Computed values

* palladium diselenide (PdSe2) [Pa-3, no. 205]: r²SCAN optical dielectric constant (real part, 633 nm) 2.4, absorptive part ε_2 of the complex permittivity for 633 nm light 10
* LiMg2Pt5 [I4/mmm]: r²SCAN optical dielectric constant (real part, 633 nm) -4.7, absorptive part ε_2 of the complex permittivity for 633 nm light 17
* Zr3Zn2Al4 [C2/m]: r²SCAN optical dielectric constant (real part, 633 nm) 4.8, absorptive part ε_2 of the complex permittivity for 633 nm light 18
* CuInTh [F-43m, no. 216]: r²SCAN optical dielectric constant (real part, 633 nm) 3.9, absorptive part ε_2 of the complex permittivity for 633 nm light 19
* AlCa2Pd [R3m, no. 160]: r2SCAN+rVV10 optical dielectric constant (real part, 633 nm) -8.9, absorptive part ε_2 of the complex permittivity for 633 nm light 4.4
* Sr6In2O [Fm-3m]: r²SCAN optical dielectric constant (real part, 633 nm) -0.08, absorptive part ε_2 of the complex permittivity for 633 nm light 13
* NbNi3Si2 [C2/m, no. 12]: r²SCAN optical dielectric constant (real part, 633 nm) 4.5, absorptive part ε_2 of the complex permittivity for 633 nm light 21
* Pt8SbY2 [Amm2, no. 38]: r²SCAN optical dielectric constant (real part, 633 nm) -5.1, absorptive part ε_2 of the complex permittivity for 633 nm light 21
* Ba2Ir3PdSn4 [P-4m2, no. 115]: r²SCAN optical dielectric constant (real part, 633 nm) -4.5, absorptive part ε_2 of the complex permittivity for 633 nm light 13
* HfRuTa2 [Immm, no. 71]: r²SCAN optical dielectric constant (real part, 633 nm) 7.5, absorptive part ε_2 of the complex permittivity for 633 nm light 33
* Cu2Mg3RhY3 [P-62m, no. 189]: r²SCAN optical dielectric constant (real part, 633 nm) -8.3, absorptive part ε_2 of the complex permittivity for 633 nm light 14
* YCoSi3 [I4mm]: r²SCAN optical dielectric constant (real part, 633 nm) 2.0, absorptive part ε_2 of the complex permittivity for 633 nm light 28
* Ag3Ca2In2 [C2/m, no. 12]: r²SCAN optical dielectric constant (real part, 633 nm) -14, absorptive part ε_2 of the complex permittivity for 633 nm light 13
* Y5Au2Sb [I4/mcm]: r²SCAN optical dielectric constant (real part, 633 nm) -2.7, absorptive part ε_2 of the complex permittivity for 633 nm light 12
* Ru5Si4Zn [P4/mmm, no. 123]: r²SCAN optical dielectric constant (real part, 633 nm) 2.7, absorptive part ε_2 of the complex permittivity for 633 nm light 9.5
* CuMoPt6 [P4/mmm, no. 123]: r²SCAN optical dielectric constant (real part, 633 nm) -18, absorptive part ε_2 of the complex permittivity for 633 nm light 53
* As2PSbY4 [P2/m, no. 10]: r2SCAN+rVV10 optical dielectric constant (real part, 633 nm) 7.7, absorptive part ε_2 of the complex permittivity for 633 nm light 10
* MgSb2Sr [I4/mmm, no. 139]: r2SCAN+rVV10 optical dielectric constant (real part, 633 nm) 5.4, absorptive part ε_2 of the complex permittivity for 633 nm light 2.7
* ScTe4Zr2 [C2/m, no. 12]: r2SCAN+rVV10 optical dielectric constant (real part, 633 nm) 7.8, absorptive part ε_2 of the complex permittivity for 633 nm light 7.2
* Pd4SbP [Cmc21]: r²SCAN optical dielectric constant (real part, 633 nm) -4.2, absorptive part ε_2 of the complex permittivity for 633 nm light 22
* Rh6ScSi4 [P-6m2, no. 187]: r²SCAN optical dielectric constant (real part, 633 nm) 1.9, absorptive part ε_2 of the complex permittivity for 633 nm light 20
* SrMgZn2Ga [Imm2]: r²SCAN optical dielectric constant (real part, 633 nm) -3.6, absorptive part ε_2 of the complex permittivity for 633 nm light 16
* Cr2MnV [F-43m, no. 216]: r²SCAN optical dielectric constant (real part, 633 nm) 14, absorptive part ε_2 of the complex permittivity for 633 nm light 27
* Np2AsON [P3m1]: r²SCAN optical dielectric constant (real part, 633 nm) 8.6, absorptive part ε_2 of the complex permittivity for 633 nm light 16